DFT results

r²SCAN predicts that Sr2SiGeH12 (R-3m) has a unit cell volume (hexagonal axes) of 481.3 Å³, a number of formula units Z of 3 and a volume per atom of 10.03 Å³.
PBEsol gives SrTaS3 (Pnma) a conventional cell volume (20 atoms) of 403.6 Å³.
MEAM (force field) gives Mn3FeNi2 (P4/mmm) a unit cell volume (Z = 1) of 70.82 Å³ and a volume per atom of 11.80 Å³.
PBEsol predicts that LiNbIrAl (F-43m) has a unit cell volume (Z = 4) of 228.3 Å³ and a volume per atom of 14.27 Å³.
r²SCAN gives AlB2-type ZrB2 a unit cell volume of 30.87 Å³, a number of formula units Z of 1 and a volume per atom of 10.29 Å³.
PBEsol gives Rh5Ir (P4/mmm) a unit cell volume (6 atoms) of 81.58 Å³.
PBEsol predicts that NaIrSe2 (R-3m) has a unit cell volume (hexagonal axes) of 243.7 Å³ and a number of formula units Z of 3.
MACE-MPA-0 (machine-learned potential) predicts that SnC2Si13 (P-42m) has a cell volume of 290.0 Å³ and a number of atoms in the cell of 16.
vdW-DF-C09 predicts that Ag3CuSe2 (R32) has a volume of the conventional unit cell (hexagonal axes) of 376.4 Å³ and a number of formula units Z of 3.
PET-OMat-S+D3(BJ) (machine-learned potential) predicts that In5Sb2As3 (C2) has a conventional cell volume of 620.7 Å³ and a number of formula units Z of 2.
r²SCAN predicts that tau-MnAl (P4/mmm) has a unit cell volume of 27.78 Å³ and a number of atoms in the cell of 2.
r²SCAN predicts that Nb2Mn3Co (P63/mmc) has a unit cell volume of 168.0 Å³ and a number of atoms in the cell of 12.
MACE-MPA-0 (machine-learned potential) predicts that orthorhombic BaCu2Se2 has a volume of the unit cell (Z = 4) of 448.8 Å³.
r2SCAN+rVV10 predicts that TlInGeTe4 (I-4) has a cell volume V of 491.8 Å³ and a number of formula units Z of 2.
r2SCAN+U predicts that V2Mo3O12 (Pca21) has a unit cell volume (Z = 4) of 1117 Å³ and a volume per atom of 16.43 Å³.
PBEsol predicts that NaLiSb2Se4 (Pmm2) has a volume of the conventional unit cell of 192.1 Å³, a number of formula units Z of 1 and a volume per atom of 24.02 Å³.
r2SCAN+rVV10 gives ZnWS4 (I222) a conventional cell volume of 300.1 Å³ and a number of atoms in the cell of 12.
AM05 predicts that Rb2TeI6 (Fm-3m) has a volume of the conventional unit cell of 1651 Å³ and a number of atoms in the cell of 36.
PBEsol gives CsNaF2 (R-3m) a volume of the unit cell (hexagonal axes) of 226.1 Å³, a number of atoms in the cell of 12 and a volume per atom of 18.84 Å³.
r2SCAN+D3(BJ) predicts that Ba2Ga3Al4Ge (P-4m2) has a volume of the conventional unit cell of 223.4 Å³ and a number of formula units Z of 1.
r2SCAN+rVV10 predicts that FeRh2Zn (P4/mmm) has a unit cell volume of 53.01 Å³ and a number of atoms in the cell of 4.
LDA predicts that PdNiIn2 (P4/mmm) has a cell volume (4 atoms) of 62.28 Å³ and a volume per atom of 15.57 Å³.
PBEsol gives LiCu3 (P4/mmm) a cell volume V of 47.32 Å³ and a number of formula units Z of 1.
HSE06+D3 predicts that Zr3SSe5 (P31m) has a unit cell volume (9 atoms) of 229.6 Å³ and a volume per atom of 25.52 Å³.
r²SCAN gives PdSO4 (P42/m) a unit cell volume of 164.3 Å³ and a number of formula units Z of 2.
r2SCAN+D3 predicts that Mo2S3 (P21/m) has a conventional cell volume (10 atoms) of 163.6 Å³.
PBEsol+U gives Na2PtO2 (P-3m1) a cell volume V of 80.93 Å³ and a number of formula units Z of 1.
LDA predicts that CsRbLa2O4 (P-6m2) has a cell volume of 154.3 Å³ and a number of formula units Z of 1.
MACE-MPA-0 (machine-learned potential) predicts that inverse perovskite Sc3InN has a unit-cell volume (5 atoms) of 89.65 Å³.
r2SCAN+U gives CsVF4 (P4/mmm) a unit cell volume of 101.9 Å³ and a number of atoms in the cell of 6.
PBEsol predicts that Sc3AlN4 (C2/m) has a unit cell volume (16 atoms) of 167.8 Å³.
rev-vdW-DF2 gives InBiSb2S3Te3 (Pm) a volume of the unit cell (Z = 1) of 286.8 Å³.